Computed values

PBEsol predicts that a (11-20) slab of Cs3Rb3Bi2 (thickness ~10 Å, K replacing the outermost Cs atoms) has a mean distance to the nearest neighbour of 3.698 Å, a height between the outermost atoms of 7.230 Å and a distance from a replaced site to the nearest atom of the rest of the film of 3.633 Å. HSE06 + SOC gives electrons as charge carriers in SrTa2N4 [Cmcm, orthorhombic] a Seebeck coefficient at 600 K (doping 1e+18 per cm³) of -493 μV/K, a Seebeck coefficient at 600 K (doping 1e+19 per cm³) of -297 μV/K and a Seebeck coefficient at 600 K (doping 1e+20 per cm³) of -124 μV/K. r²SCAN+rVV10 gives Ca2ZnSb2 [Ibam] a formation energy of -0.9 eV/atom. r2SCAN predicts that Ba3CrPu2O9 [P-3m1, trigonal] has an electron effective mass of 17.00 m_e. r²SCAN + SOC predicts that electrons in C16H20FeN14S2 [P-1] (remark: The electrons are so heavy that they may hop rather than move in bands, which the calculation assumes) has a Seebeck coefficient at 300 K (doping 1e+18 per cm³) of -726 μV/K, a Seebeck coefficient at 300 K (doping 1e+19 per cm³) of -527 μV/K, a Seebeck coefficient at 300 K (doping 1e+20 per cm³) of -327 μV/K and a Seebeck coefficient at 300 K (doping 1e+21 per cm³) of -115 μV/K. r²SCAN+rVV10 shifted to the HSE06 gap gives Pb4As2S6ICl [Pmn21, orthorhombic] a theoretical onset above band gap of 0.26 eV, an onset of direct absorption at 10 per μm of 3.09 eV, a direct absorption at 589 nm of 0.00 per μm and an efficiency of an ideal solar cell 0.5 μm thick by direct absorption of 8.0 %. r2SCAN gives ZnMnAl4Se8 [C2] a vibrational free energy (50 K) of 36 meV/atom, a vibrational free energy (100 K) of 32 meV/atom, a vibrational free energy (200 K) of 13 meV/atom, a vibrational free energy (298 K) of -16 meV/atom, a vibrational free energy (600 K) of -146 meV/atom and a vibrational free energy (1000 K) of -378 meV/atom. r²SCAN+rVV10 gives K4BaP2S8 [Ibam, orthorhombic] an electrons per atom (filled shells, K 3p) of 6.0, a band centre from the valence band top (filled shells, K 3p) of -13.01 eV, an electrons per atom (filled shells, Ba 5p) of 6.0, a band centre from the valence band top (filled shells, Ba 5p) of -11.63 eV, an electrons per atom (filled shells, P 3p) of 2.8 and an electrons per atom (filled shells, S 3p) of 4.9.